Simulation summary

Task: estimate the r²SCAN result for Hf3ZrV4Sn4 (space group Amm2).
Answer: mean distance from Zr to its 5 nearest neighbours 2.877 Å